Y2GeI2 (R-3m), sheet, 3 layers / PBE+D3(BJ) / cleavage energy 0.26 J/m²